Computed values

According to HSE06, FeSc3O6 [Cm] has a calculated least direct gap of 4.49 eV. At the r2SCAN level, Sr$_5$Mg$_6$Hg$_4$P$_{10}$ [C2/m, #12] shows a calculated band gap of 1.2 eV.